DFT results

- RbScZnBr₃Cl₃ in P1, No. 1: HSE06 mean distance from Cl to its 2 nearest neighbours 2.498 Å